[r²SCAN+U] Tl2MnPdF6 (I4/mmm): net magnetic moment = 0.00 μB/formula unit
[r²SCAN+rVV10] Cu2IO6 (P4_2/mnm, #136): net moment per formula unit = 0.00 μB
[r2SCAN] Zn6CuFe (P4/mmm, #123) (remark: not the ground state): total spin moment = 2.26 μB/formula unit
[r2SCAN] HgMgO2 (R-3m, #166): total spin moment per formula unit = 0.00 μB
[HISS] CoFe3Mn (Cmmm, #65) (remark: doubtful: the run may have ended in a false, metastable or unconverged electronic or spin state; another spin order may be lower): total spin moment per formula unit = 12.91 μB
[r2SCAN] MgPdSn (R-3m): total spin moment = 0.00 μB per formula unit
[r2SCAN] YCsO2 (R-3m, #166): total spin moment per formula unit = 0.00 μB
[r2SCAN] SnVS4 (C2/m, #12) (remark: another spin order may be lower): total magnetic moment = 1.00 μB/formula unit
[vdW-DF-cx] Bi2GeTe4 (R-3m, #166): magnetic moment = 0.00 μB/formula unit
[r2SCAN] LiCaPO4 (P31c): magnetic moment = 0.00 μB per formula unit
[r²SCAN+rVV10] InMg3LiO5 (Cmcm, #63): net moment = 0.00 μB/formula unit
[LDA] RhCeAs (Pnma, #62): magnetic moment = 0.00 μB per formula unit